DFT results

* monoclinic Na2PTe3 in C2/m, No. 12: r²SCAN+rVV10 mean Bader basin volume (Na) 10.2 Å³, mean Bader basin volume (P) 19.0 Å³, mean Bader basin volume (Te) 49.9 Å³